{"formula": "Zr5TaC6", "sg": "C2/m", "xc": "r²SCAN", "conventional cell volume [Å³]": 304.3, "number of formula units Z": 2}
{"formula": "IrNi6Ag5", "sg": "Immm", "xc": "GGA-PBEsol", "volume of the unit cell [Å³]": 318.8, "number of formula units Z": 2}
{"formula": "tetragonal magnesium cadmium beryllium telluride (Mg₄Cd₁₁BeTe₁₆)", "sg": "I4̄2m", "xc": "HSEsol", "conventional cell volume (Z = 2) [Å³]": 2109}
{"formula": "tetragonal actinium rhodium nitride (AcRhN)", "sg": "P4₂/mmc", "xc": "r²SCAN", "volume of the unit cell [Å³]": 116.5, "number of formula units Z": 2}